ordered In0.5Ga0.5Sb (space group No. 160) / r²SCAN / unit cell volume (hexagonal axes): 1539 Å³ / number of atoms in the cell: 48
Au1 Ba2 Ir1 N1 (space group No. 123) / optB88-vdW / unit cell volume (Z = 1): 125.6 Å³ / volume per atom: 25.13 Å³
Ge2 Pt2 Y1 (space group No. 129) / PBEsol / unit cell volume (Z = 2): 181.1 Å³
ordered Cs0.6Rb0.4SCN (space group No. 1) / r²SCAN / unit cell volume: 525.8 Å³ / number of atoms in the cell: 20
Al5 Bi3 Ga1 P3 (space group No. 25) / PBEsol / unit cell volume: 304.4 Å³ / number of atoms in the cell: 12 / volume per atom: 25.37 Å³
ordered Cs0.5K0.5NbO3 (space group No. 160) / MACE-MPA-0 (machine-learned potential) / unit cell volume (hexagonal axes, 30 atoms): 443.4 Å³
F1 H5 Sn1 Tl2 (space group No. 107) / SevenNet-0 (machine-learned potential) (remark: doubtful: it relaxed to a cell whose proportions differ from the given one's by over 8%) / unit cell volume: 317.3 Å³ / number of atoms in the cell: 18
Lu (space group P63/mmc) / PBEsol / unit cell volume (2 atoms): 54.92 Å³
Br2 Mg3 S4 Si1 (space group No. 62) / r²SCAN / unit cell volume: 868.8 Å³ / number of formula units Z: 4 / volume per atom: 21.72 Å³
Li7Sn2 (space group Cmmm) / rev-vdW-DF2 / unit cell volume: 644.5 Å³ / number of formula units Z: 4
ordered Cd0.5Hg0.5CaS2 (space group No. 156) / MACE-MPA-0 (machine-learned potential) / unit cell volume (8 atoms): 233.8 Å³ / volume per atom: 29.23 Å³
Sc3TaN4 (space group Cmmm) / r²SCAN / unit cell volume (16 atoms): 176.3 Å³ / volume per atom: 11.02 Å³
LiS (lithium disulfide) (space group No. 194) / SevenNet-l3i5 (machine-learned potential) / unit cell volume: 130.9 Å³ / number of atoms in the cell: 8 / volume per atom: 16.36 Å³
tetragonal silver gallium sulfide / HSE06 / unit cell volume: 348.3 Å³ / number of atoms in the cell: 16
PtAu (space group R-3m) / EAM (force field) / unit cell volume (hexagonal axes, 6 atoms): 95.73 Å³
AlVO4 (aluminum vanadate) (space group No. 82) / r²SCAN / unit cell volume (12 atoms): 244.2 Å³
K1 O4 Rb6 (space group No. 186) / r²SCAN+rVV10 / unit cell volume: 516.6 Å³ / number of atoms in the cell: 22
Cu1 O4 Sr2 (space group No. 139) / AM05 / unit cell volume (Z = 2): 181.5 Å³
Ni1 Si1 Zr1 (space group No. 12) / HSE03 / unit cell volume (Z = 4): 178.6 Å³
HfVO4 (space group P21/c) / PBEsol / unit cell volume (Z = 2): 132.2 Å³
Al1 Ni1 Zn1 (space group No. 131) / TM / unit cell volume (Z = 2): 86.94 Å³
PuGaSb2 (space group C2221) / r²SCAN / unit cell volume (16 atoms): 417.6 Å³ / volume per atom: 26.10 Å³
Co6 Zr7 (space group No. 166) / r²SCAN / unit cell volume (hexagonal axes): 628.5 Å³ / number of atoms in the cell: 39 / volume per atom: 16.11 Å³
Bi1 Dy2 La1 O4 Te1 Th1 (space group No. 99) / HSE06 / unit cell volume (10 atoms): 204.7 Å³